Simulation summary

Ba$_3$TiS$_5$ (space group I4/mcm) by r2SCAN + SOC => σ/τ at zero doping and T = 900 K 0.00024 ×10¹⁸ per Ω m s
BOS (space group P1) by r2SCAN + SOC (remark: The undoped crystal's own electrons and holes change the coefficient by 10 μV/K or more up to 10¹⁸ per cm³ at 900 K, and the second set's often at heavier doping and lower temperature too. Those values hang on the gap, and on giving electrons and holes the same relaxation time. r2SCAN usually makes a gap too narrow. HSE06 gives these bands a gap of 2.17 eV) => σ/τ at zero doping and T = 900 K 0.0047 ×10¹⁸ per Ω m s
BaCu$_2$SnSeS$_3$ (space group P1) by r2SCAN + SOC (remark: The undoped crystal's own electrons and holes change the coefficient by 10 μV/K or more up to 10¹⁸ per cm³ at 900 K, and the second set's often at heavier doping and lower temperature too. Those values hang on the gap, and on giving electrons and holes the same relaxation time. r2SCAN usually makes a gap too narrow. HSE06 gives these bands a gap of 1.97 eV) => intrinsic conductivity per unit relaxation time (σ/τ) along the best-conducting principal axis at T = 600 K 0.00014 ×10¹⁸ per Ω m s, intrinsic conductivity per unit relaxation time (σ/τ) along the best-conducting principal axis at T = 900 K 0.010 ×10¹⁸ per Ω m s, second-largest principal value of intrinsic σ/τ at 600 K 9.2e-05 ×10¹⁸ per Ω m s, second-largest principal value of intrinsic σ/τ at 900 K 0.0067 ×10¹⁸ per Ω m s, undoped electrical conductivity over relaxation time along the third principal axis at 600 K 4.7e-05 ×10¹⁸ per Ω m s, undoped electrical conductivity over relaxation time along the third principal axis at 900 K 0.0034 ×10¹⁸ per Ω m s
MgSc$_2$HfN$_4$ (space group P2/m) by HSE06 + SOC => intrinsic conductivity per unit relaxation time (σ/τ) along the best-conducting principal axis at T = 600 K 0.0059 ×10¹⁸ per Ω m s, intrinsic conductivity per unit relaxation time (σ/τ) along the best-conducting principal axis at T = 900 K 0.12 ×10¹⁸ per Ω m s, second-largest principal value of intrinsic σ/τ at 600 K 0.0057 ×10¹⁸ per Ω m s, second-largest principal value of intrinsic σ/τ at 900 K 0.12 ×10¹⁸ per Ω m s, undoped electrical conductivity over relaxation time along the third principal axis at 600 K 0.0019 ×10¹⁸ per Ω m s, undoped electrical conductivity over relaxation time along the third principal axis at 900 K 0.038 ×10¹⁸ per Ω m s
hexagonal barium titanium sulfide (space group P6$_3$/mmc) by r2SCAN + SOC (remark: The undoped crystal's own electrons and holes change the coefficient by 10 μV/K or more up to 10²⁰ per cm³ at 300 K, up to 10²⁰ at 600 K and up to 10²¹ at 900 K, and the second set's often at heavier doping and lower temperature too. Those values, of which some even have their sign reversed, hang on the overlap, and on giving electrons and holes the same relaxation time. r2SCAN can close a real gap. HSE06 gives these bands a gap of 0.17 eV) => ratio of a-axis electrical conductivity to relaxation time at 300 K without doping 3.5 ×10¹⁸ per Ω m s, ratio of a-axis electrical conductivity to relaxation time at 600 K without doping 6.0 ×10¹⁸ per Ω m s, ratio of a-axis electrical conductivity to relaxation time at 900 K without doping 9.4 ×10¹⁸ per Ω m s, intrinsic c-axis conductivity per unit relaxation time (σ$_c$/τ) at T = 300 K 4.9 ×10¹⁸ per Ω m s, intrinsic c-axis conductivity per unit relaxation time (σ$_c$/τ) at T = 600 K 11 ×10¹⁸ per Ω m s, intrinsic c-axis conductivity per unit relaxation time (σ$_c$/τ) at T = 900 K 21 ×10¹⁸ per Ω m s
Ba$_2$Ge (space group Pnma) by r2SCAN + SOC (remark: The undoped crystal's own electrons and holes change the coefficient by 10 μV/K or more up to 10¹⁸ per cm³ at 300 K, up to 10¹⁹ at 600 K and up to 10²⁰ at 900 K, and the second set's often at heavier doping and lower temperature too. Those values, of which some even have their sign reversed, hang on the gap, and on giving electrons and holes the same relaxation time. r2SCAN usually makes a gap too narrow. HSE06 gives these bands a gap of 0.33 eV) => σ/τ at zero doping and T = 300 K 0.030 ×10¹⁸ per Ω m s, σ/τ at zero doping and T = 600 K 0.48 ×10¹⁸ per Ω m s, σ/τ at zero doping and T = 900 K 1.6 ×10¹⁸ per Ω m s
Ag$_4$Hg$_3$Sn$_2$Se$_9$ (space group P1) by r2SCAN + SOC (remark: The undoped crystal's own electrons and holes change the coefficient by 10 μV/K or more up to 10¹⁸ per cm³ at 600 K and up to 10¹⁹ at 900 K, and the second set's often at heavier doping and lower temperature too. Those values, of which some even have their sign reversed, hang on the gap, and on giving electrons and holes the same relaxation time. r2SCAN usually makes a gap too narrow. HSE06 gives these bands a gap of 0.95 eV) => undoped electrical conductivity over relaxation time along the third principal axis at 300 K 5.1e-05 ×10¹⁸ per Ω m s, undoped electrical conductivity over relaxation time along the third principal axis at 600 K 0.025 ×10¹⁸ per Ω m s, undoped electrical conductivity over relaxation time along the third principal axis at 900 K 0.26 ×10¹⁸ per Ω m s
In$_2$GeS (space group I-42d) by HSE06 + SOC => ratio of a-axis electrical conductivity to relaxation time at 600 K without doping 0.0088 ×10¹⁸ per Ω m s, ratio of a-axis electrical conductivity to relaxation time at 900 K without doping 0.15 ×10¹⁸ per Ω m s, intrinsic c-axis conductivity per unit relaxation time (σ$_c$/τ) at T = 600 K 0.0097 ×10¹⁸ per Ω m s, intrinsic c-axis conductivity per unit relaxation time (σ$_c$/τ) at T = 900 K 0.16 ×10¹⁸ per Ω m s
CdI2-type silicon disulfide by r2SCAN + SOC => ratio of a-axis electrical conductivity to relaxation time at 900 K without doping 0.0016 ×10¹⁸ per Ω m s, intrinsic c-axis conductivity per unit relaxation time (σ$_c$/τ) at T = 900 K 0.00017 ×10¹⁸ per Ω m s
HfPdSi (space group Pnma) by r2SCAN + SOC (remark: The undoped crystal's own electrons and holes change the coefficient by 10 μV/K or more up to 10²⁰ per cm³ at 300 K, up to 10²¹ at 600 K and up to 10²¹ at 900 K, and the second set's often at heavier doping and lower temperature too. Those values, of which some even have their sign reversed, hang on the overlap, and on giving electrons and holes the same relaxation time. HSE06 gives these bands no gap) => ratio of a-axis electrical conductivity to relaxation time at 300 K without doping 19 ×10¹⁸ per Ω m s, ratio of a-axis electrical conductivity to relaxation time at 600 K without doping 22 ×10¹⁸ per Ω m s, ratio of a-axis electrical conductivity to relaxation time at 900 K without doping 28 ×10¹⁸ per Ω m s, undoped electrical conductivity over relaxation time along the b axis at 300 K 29 ×10¹⁸ per Ω m s, undoped electrical conductivity over relaxation time along the b axis at 600 K 35 ×10¹⁸ per Ω m s, undoped electrical conductivity over relaxation time along the b axis at 900 K 42 ×10¹⁸ per Ω m s
AgNbS$_3$ (space group Cmcm) by HSE06 + SOC => intrinsic c-axis conductivity per unit relaxation time (σ$_c$/τ) at T = 300 K 0.0093 ×10¹⁸ per Ω m s, intrinsic c-axis conductivity per unit relaxation time (σ$_c$/τ) at T = 600 K 0.38 ×10¹⁸ per Ω m s, intrinsic c-axis conductivity per unit relaxation time (σ$_c$/τ) at T = 900 K 1.6 ×10¹⁸ per Ω m s
ZnGeSe2 (space group P3m1) by r2SCAN + SOC => σ/τ at zero doping and T = 600 K 4.4e-05 ×10¹⁸ per Ω m s, σ/τ at zero doping and T = 900 K 0.0054 ×10¹⁸ per Ω m s
Zn$_4$TeSe$_3$ (space group P-43m) by r2SCAN + SOC => σ/τ at zero doping and T = 900 K 0.00060 ×10¹⁸ per Ω m s
Cu2InGaTe4 (space group I-42m) by r2SCAN + SOC (remark: The undoped crystal's own electrons and holes change the coefficient by 10 μV/K or more up to 10¹⁸ per cm³ at 300 K, up to 10¹⁹ at 600 K and up to 10²⁰ at 900 K, and the second set's often at heavier doping and lower temperature too. Those values, of which some even have their sign reversed, hang on the gap, and on giving electrons and holes the same relaxation time. r2SCAN usually makes a gap too narrow. HSE06 gives these bands a gap of 0.62 eV) => σ/τ at zero doping and T = 300 K 0.094 ×10¹⁸ per Ω m s, σ/τ at zero doping and T = 600 K 1.0 ×10¹⁸ per Ω m s, σ/τ at zero doping and T = 900 K 2.9 ×10¹⁸ per Ω m s
AgAl$_3$As$_2$Te$_2$ (space group P-4m2) by HSE06 + SOC => ratio of a-axis electrical conductivity to relaxation time at 900 K without doping 0.0019 ×10¹⁸ per Ω m s, intrinsic c-axis conductivity per unit relaxation time (σ$_c$/τ) at T = 900 K 0.00010 ×10¹⁸ per Ω m s
Rb2TeI6 (space group Fm-3m) by r2SCAN + SOC (remark: The undoped crystal's own electrons and holes change the coefficient by 10 μV/K or more up to 10¹⁸ per cm³ at 900 K, and the second set's often at heavier doping and lower temperature too. Those values hang on the gap, and on giving electrons and holes the same relaxation time. r2SCAN usually makes a gap too narrow. HSE06 gives these bands a gap of 1.51 eV) => σ/τ at zero doping and T = 600 K 0.00016 ×10¹⁸ per Ω m s, σ/τ at zero doping and T = 900 K 0.013 ×10¹⁸ per Ω m s